Computed values

beta-zinc pyrovanadate, Ti<sub>V</sub> center by the study of a defect (r2SCAN, along one configuration coordinate) → width of the defect's emission band at half its height, at 300 K 0.67 eV, defect's Huang-Rhys factor 17.6
orthorhombic lead zirconate (No. 55), Ca<sub>Zr</sub> center by the study of a defect (r2SCAN, along one configuration coordinate) → width of the defect's emission band at half its height, at 300 K 0.59 eV, defect's Huang-Rhys factor 18.8
Cd2Zn2TeSe3 (C2), K atom occupying a Zn lattice site by the study of a defect (r2SCAN+rVV10, along one configuration coordinate) → width of the defect's emission band at half its height, at 300 K 0.35 eV, defect's Huang-Rhys factor 25.0
tetragonal S12A7 (No. 82), Rb<sub>Sr</sub> center by the study of a defect (r2SCAN, along one configuration coordinate) → width of the defect's emission band at half its height, at 300 K 0.67 eV, defect's Huang-Rhys factor 33.0
monoclinic ZnCu<sub>2</sub>SiTe<sub>2</sub>Se<sub>2</sub> (No. 5), Bi<sub>Si</sub> center by the study of a defect (r2SCAN, along one configuration coordinate) → width of the defect's emission band at half its height, at 300 K 0.15 eV